First-principles data

With r²SCAN+rVV10, we obtain for AgZn2InTe4 (I-42m) a hole mass (in the ab plane) of 0.46 m_e and a hole mass (along c) of 0.54 m_e.
With DFT-r2SCAN, we obtain for SrMnFeC2 (I-4m2) a unscreened plasma energy of free electrons of 1.99 eV, a least unscreened plasma energy over polarisations of 1.30 eV, a lowest plasmon of 11.91 eV, a sunlight absorbed by an opaque piece of 59 %, a daylight through a 10 nm film of 38 % and a width of hyperbolic range of 0.00 eV.